compound & symmetry & theory & result \\
\hline
Ag2Pd4Ni & Cmmm & r²SCAN & ε_2 at 3 eV excluding the intraband (Drude) term 8.9; ε_2 at 5 eV excluding the intraband (Drude) term 4.6 \\
ScCuRaSe3 & Cmcm & r2SCAN+rVV10 & electric field gradient (EFG) V_zz at scandium nuclei 0.83 ×10²¹ V/m²; η_Q(Sc) 0.64; absolute value of the nuclear quadrupole coupling constant of scandium 4.41 MHz; highest-frequency Sc NQR line 0.904 MHz \\